SevenNet-l3i5 (machine-learned potential) run on tetragonal CuO (P4₂/mmc) finished: volume of the conventional unit cell = 44.53 Å³, number of atoms in the cell = 4
MACE-MPA-0 (machine-learned potential) run on tetragonal Pb₂TiSnO₆ (P4mm) finished: volume of the conventional unit cell = 135.7 Å³, number of formula units Z = 1
PET-OMAD-S (machine-learned potential) run on monoclinic Hg₂Al₃GaTe₈ (C2) finished: volume of the conventional unit cell (28 atoms) = 883.3 Å³
MACE-MPA-0 (machine-learned potential) run on rock-salt ZrS (Fm3̄m) finished: volume of the conventional unit cell (Z = 4) = 143.6 Å³, volume per atom = 17.95 Å³
PBEsol run on tetragonal LiGaSe₂ (P4̄m2) finished: volume of the conventional unit cell = 92.03 Å³, number of atoms in the cell = 4
HISS+SOC run on LaPt5P (P4/mmm) finished: volume of the conventional unit cell = 118.5 Å³, number of formula units Z = 1
LDA run on orthorhombic TaW₂Al₆ (C222) finished: volume of the conventional unit cell (18 atoms) = 274.0 Å³
r2SCAN+rVV10 run on orthorhombic CsPd₂AuSe₄ (Cmmm) finished: volume of the conventional unit cell = 481.6 Å³, number of formula units Z = 2, volume per atom = 30.10 Å³
r2SCAN run on AcInSi (Imma) finished: volume of the conventional unit cell (Z = 4) = 332.2 Å³, volume per atom = 27.68 Å³
rVV10 run on Pt2BrCl5I2 (Cm) finished: volume of the conventional unit cell = 520.9 Å³, number of formula units Z = 2
r2SCAN run on YBO3 (Pnma) finished: volume of the conventional unit cell = 266.6 Å³, number of atoms in the cell = 20, volume per atom = 13.33 Å³
r2SCAN run on tetragonal CaIr₂Al₉ (I4₁/amd) finished: volume of the conventional unit cell = 793.4 Å³, number of formula units Z = 4